First-principles data

Q: What does HSE06 give for MnAg2Au9 (P4/mmm)?
A: The calculated band gap is 0.00 eV.

Task: estimate the r2SCAN result for Y4SiCBi (Cmcm).
Answer: elastic constant (C44) 25.1 GPa, elastic constant (C55) 69.5 GPa and elastic constant (C66) 28.3 GPa

Task: estimate the r2SCAN result for Ti3Rh3Ge2Si (P-62m).
Answer: mean Bader charge (Ti) 1.46 e, mean Bader charge (Rh) -1.00 e, mean Bader charge (Ge) -0.81 e and mean Bader charge (Si) 0.26 e

Task: estimate the MS2 result for Al2TeSe4 (I4/m) (at 1.5 GPa).
Answer: calculated smallest direct gap 2.086 eV

Task: estimate the r2SCAN+U result for Ba3MnRu2O9 (P-3m1).
Answer: mean spins with what they induce (Mn) 5 μB and mean spins with what they induce (Ru) 3 μB

Q: What does r2SCAN + SOC give for p-type conduction in AuInS2 (P6_3/mmc) (remark: The undoped crystal's own electrons and holes change the coefficient by 10 μV/K or more up to 10¹⁸ per cm³ at 900 K, and the second set's often at heavier doping and lower temperature too. Those values hang on the gap, and on giving electrons and holes the same relaxation time. r2SCAN usually makes a gap too narrow. HSE06 gives these bands a gap of 1.82 eV)?
A: The highest power factor over relaxation time (300 K) is 40 ×10¹⁰ W/(m K² s), the highest power factor over relaxation time (600 K) is 78 ×10¹⁰ W/(m K² s) and the highest power factor over relaxation time (900 K) is 110 ×10¹⁰ W/(m K² s).

Task: estimate the r2SCAN result for monoclinic PbSeO4.
Answer: rms displacement at 298 K (Pb, a) 0.115 Å, rms displacement at 298 K (Pb, b) 0.114 Å, rms displacement at 298 K (Pb, c) 0.120 Å, rms displacement at 298 K (Se, a) 0.093 Å, rms displacement at 298 K (Se, b) 0.092 Å and rms displacement at 298 K (Se, c) 0.092 Å

Task: estimate the r2SCAN+U+rVV10 result for NiIrCl5 (C2/c) (remark: the magnetic order is undecided).
Answer: net magnetic moment 0.29 μB per atom